DFT results

Task: estimate the r²SCAN result for LaAg4Cd7 (I41/a).
Answer: lowest optical vibration 28 cm⁻¹, highest vibration at Γ, without the longitudinal shift 164 cm⁻¹ and frequency of La in step with its own copies 69 cm⁻¹